Calculated properties

YZn₂AlGa (Pma2) by DFT-r2SCAN => unit cell volume (Z = 4) 361.3 Å³
Ta₃Mn₂Fe (P4/mmm) by MACE-MPA-0 (machine-learned potential) => unit cell volume (Z = 1) 85.95 Å³, volume per atom 14.32 Å³
CaNiSi₂ (P6₃/mmc) by DFT-r2SCAN => unit cell volume 137.8 Å³, number of formula units Z 2
TaW₅Ti (Fmm2) by DFT-r2SCAN => unit cell volume 453.1 Å³, number of atoms in the cell 28
Ti₃TaRh₂ (P4/mmm) by DFT-r2SCAN => unit cell volume (6 atoms) 93.42 Å³
CuGe₆Te₇ (R3̄) by r2SCAN+rVV10 => unit cell volume (hexagonal axes) 2388 Å³, number of atoms in the cell 84
BaTi2O5 (C2) by DFT-PBEsol => unit cell volume (Z = 6) 601.7 Å³
C₁₂H₁₆FNO₄ (P1̄) by r2SCAN+rVV10 => unit cell volume (Z = 2) 569.8 Å³
defect chalcopyrite HgGa₂Se₄ (I4̄) by r2SCAN+D4 => unit cell volume 359.4 Å³, number of atoms in the cell 14, volume per atom 25.67 Å³
CoPS (Pmn21) by DFT-HSE06 => unit cell volume (6 atoms) 79.66 Å³
B₅NP₂As₂ (R3m) by DFT-r2SCAN => unit cell volume (hexagonal axes, Z = 3) 341.3 Å³
BaSrNiBiO₆ (I4̄m2) by PET-OMAD-S (machine-learned potential) => unit cell volume (Z = 2) 263.0 Å³
Hf₂TiIr₉ (P3̄m1) by DFT-r2SCAN => unit cell volume (12 atoms) 180.1 Å³
FeAsTe (P21/c) by r2SCAN+rVV10 => unit cell volume 212.4 Å³, number of formula units Z 4
ScAm3O6 (R-3) by DFT-r2SCAN => unit cell volume (hexagonal axes, Z = 6) 921.0 Å³, volume per atom 15.35 Å³
Ag₆CdIn (P4/mmm) by OFR2 => unit cell volume 141.2 Å³, number of atoms in the cell 8, volume per atom 17.66 Å³
NaBa₂Fe₂N₃ (C2/c) by PET-OMat-S (machine-learned potential) => unit cell volume (Z = 4) 585.6 Å³, volume per atom 18.30 Å³
ordered Ba₂As₀.₅P₀.₅ (P4/mmm) by DFT (LDA) => unit cell volume (6 atoms) 214.8 Å³
K2Cu2HgBr6 (C2/m) by r2SCAN+rVV10 => unit cell volume (Z = 2) 654.5 Å³
Rb2BaO2 (P21/c) by r2SCAN+rVV10 => unit cell volume (20 atoms) 501.6 Å³
ScPb2NbO6 (Pmm2) by DFT-PBE => unit cell volume (Z = 1) 144.5 Å³
Ca₂YN₂ (P3̄m1) by DFT-r2SCAN => unit cell volume 99.70 Å³, number of formula units Z 1
TiSeS (P4̄m2) by r2SCAN+D3(BJ) => unit cell volume 154.4 Å³, number of formula units Z 2
AgNiSn (P4₂/mmc) by DFT-HSE06 => unit cell volume (6 atoms) 109.0 Å³